Computed values

formula & symmetry & case & theory & longitudinal modulus, as AMSET was given it [GPa] \\
\hline
CuBSeS & Cc & temperature: 300, bands: hse06, carriers: holes, doping: 19 & strained cells' stresses (r2SCAN) & 190 \\
MoSeS & P$\bar{3}$m1 & temperature: 300, bands: hse06, carriers: holes, doping: 19 & strained cells' stresses (r2SCAN+rVV10) & 103 \\
ScRhTe & F-43m & temperature: 300, carriers: electrons, doping: 19 & r2SCAN & 190 \\
SiBrCl & P2$_1$/m & temperature: 300, carriers: holes, doping: 19 & strained cells' stresses (r2SCAN+rVV10) & 20 \\
tetragonal TlInTe$_2$ & I4/mcm & temperature: 300, carriers: electrons, doping: 19 & strained cells' stresses (r2SCAN+rVV10) & 48 \\
LaCuOS & P4/nmm & temperature: 300, bands: hse06, carriers: holes, doping: 19 & strained cells' stresses (r2SCAN) & 148 \\
Zn$_3$Ga$_2$Se$_6$ & R3 & - & strained cells' stresses (r2SCAN) & 81 \\
MgSe & P6$_3$/mmc & temperature: 300, carriers: holes, doping: 19 & r2SCAN & 78 \\
YP5 & P21/m & temperature: 300, bands: hse06, carriers: holes, doping: 19 & strained cells' stresses (r2SCAN) & 132 \\